[SG4] Ca₂Sc₃Se₆ (No. 12): unit cell volume (Z = 2) = 516.1 Å³
[r2SCAN] W₃Ni₂N (No. 213): unit cell volume = 290.6 Å³, number of atoms in the cell = 24
[HSE06] Ag2Cd2InGa (Pm) (remark: doubtful: it relaxed to a cell whose proportions differ from the given one's by over 8%): unit cell volume = 122.2 Å³, number of formula units Z = 1, volume per atom = 20.37 Å³
[r²SCAN+rVV10] Zr₂SiAsSe₂ (No. 115): unit cell volume (6 atoms) = 113.6 Å³
[r2SCAN] Ta₄Co₅As₅ (No. 82): unit cell volume (28 atoms) = 443.5 Å³
[r2SCAN] MnP-type ZrTe (Pnma): unit cell volume (8 atoms) = 198.2 Å³, volume per atom = 24.78 Å³
[TM] Ca₂AuSi (No. 225): unit cell volume (Z = 4) = 363.9 Å³
[PBEsol] Ba2SiO4 (P21/m): unit cell volume = 243.4 Å³, number of formula units Z = 2
[r2SCAN] AgBi₂VO₆ (No. 4): unit cell volume (Z = 2) = 299.2 Å³, volume per atom = 14.96 Å³
[PBEsol] HoFeC2 (Amm2): unit cell volume (8 atoms) = 92.72 Å³
[HSE06] Zr₃Nb₃Ir₂ (No. 25): unit cell volume = 144.8 Å³, number of atoms in the cell = 8
[r2SCAN] CsAlSi4Te10 (I-4): unit cell volume = 1489 Å³, number of atoms in the cell = 32
[MACE-MPA-0 (machine-learned potential)] ZrSiC₂ (No. 156): unit cell volume (Z = 1) = 53.72 Å³
[EAM (force field)] Fe3Co2Ni2 (Cm): unit cell volume = 159.5 Å³, number of atoms in the cell = 14
[HISS+SOC] Ra₃SrO₄ (No. 65): unit cell volume = 343.6 Å³, number of atoms in the cell = 16
[TPSS] Ni (No. 225): unit cell volume = 41.97 Å³, number of atoms in the cell = 4, volume per atom = 10.49 Å³